Q: What does r2SCAN+U give for monoclinic FeAsO₄ (at T = 300 K)?
A: The lattice thermal conductivity κL of an individual 100 nm crystallite along the a axis is 3.2 W/(m K), the intragranular κ_lat along the b axis (grain size 100 nm) is 2.6 W/(m K) and the κL along c in a single 100 nm grain is 4.2 W/(m K).

Q: What does r2SCAN meta-GGA give for orthorhombic Na₃Ca₂BiO₆ (space group #70) (at T = 600 K)?
A: The lattice thermal conductivity κL of an individual 100 nm crystallite along the a axis is 1.7 W/(m K), the intragranular κ_lat along the b axis (grain size 100 nm) is 1.6 W/(m K) and the κL along c in a single 100 nm grain is 1.5 W/(m K).

Task: estimate the r2SCAN meta-GGA result for tetragonal GdBi₂O₄I (space group #123) (at T = 600 K).
Answer: lattice thermal conductivity κL of an individual 100 nm crystallite along the a axis 3.1 W/(m K), intragranular κ_lat along the b axis (grain size 100 nm) 3.1 W/(m K) and κL along c in a single 100 nm grain 0.55 W/(m K)

Task: estimate the r2SCAN meta-GGA result for tetragonal Cu₂MnGaSe₄ (space group #82) (at T = 300 K) (remark: metallic, and in good metals electrons carry most of the heat; the lattice part leaves out scattering by electrons, so may be too high).
Answer: lattice thermal conductivity κL of an individual 100 nm crystallite along the a axis 3.6 W/(m K), intragranular κ_lat along the b axis (grain size 100 nm) 3.6 W/(m K) and κL along c in a single 100 nm grain 3.5 W/(m K)

Q: What does r2SCAN meta-GGA give for Li2Si2O5 (space group Ccc2) (at 300 K)?
A: The lattice thermal conductivity κL of an individual 100 nm crystallite along the a axis is 5.3 W/(m K), the intragranular κ_lat along the b axis (grain size 100 nm) is 3.9 W/(m K) and the κL along c in a single 100 nm grain is 6.5 W/(m K).

Task: estimate the r2SCAN+U result for ilmenite-type MnSnO3 (space group R-3) (at 600 K).
Answer: lattice thermal conductivity κL of an individual 100 nm crystallite along the a axis 3.3 W/(m K), intragranular κ_lat along the b axis (grain size 100 nm) 3.3 W/(m K) and κL along c in a single 100 nm grain 2.4 W/(m K)

Task: estimate the r2SCAN meta-GGA result for orthorhombic BaB₄S₇ (space group #31) (at T = 600 K).
Answer: lattice thermal conductivity κL of an individual 100 nm crystallite along the a axis 1.6 W/(m K), intragranular κ_lat along the b axis (grain size 100 nm) 2.5 W/(m K) and κL along c in a single 100 nm grain 2.5 W/(m K)

Task: estimate the r2SCAN+rVV10 result for trigonal Ca₂SnBr₆ (space group #162) (at T = 300 K).
Answer: lattice thermal conductivity κL of an individual 100 nm crystallite along the a axis 1.0 W/(m K), intragranular κ_lat along the b axis (grain size 100 nm) 1.0 W/(m K) and κL along c in a single 100 nm grain 0.35 W/(m K)

Q: What does r2SCAN meta-GGA give for CsK2AuO2 (space group Pnma) (at 300 K)?
A: The lattice thermal conductivity κL of an individual 100 nm crystallite along the a axis is 0.77 W/(m K), the intragranular κ_lat along the b axis (grain size 100 nm) is 0.75 W/(m K) and the κL along c in a single 100 nm grain is 0.75 W/(m K).

Task: estimate the r2SCAN meta-GGA result for aragonite-type SrCO₃ (at T = 600 K).
Answer: intragranular κ_lat along the b axis (grain size 100 nm) 1.7 W/(m K) and κL along c in a single 100 nm grain 1.7 W/(m K)

Q: What does r2SCAN+U give for monoclinic CrWO₃ (space group #14) (at T = 300 K)?
A: The lattice thermal conductivity κL of an individual 100 nm crystallite along the a axis is 5.7 W/(m K), the intragranular κ_lat along the b axis (grain size 100 nm) is 6.3 W/(m K) and the κL along c in a single 100 nm grain is 5.9 W/(m K).

Q: What does r2SCAN meta-GGA give for rhombohedral MgMnIn₄S₈ (space group #160) (at T = 300 K)?
A: The lattice thermal conductivity κL of an individual 100 nm crystallite along the a axis is 2.3 W/(m K), the intragranular κ_lat along the b axis (grain size 100 nm) is 2.3 W/(m K) and the κL along c in a single 100 nm grain is 2.3 W/(m K).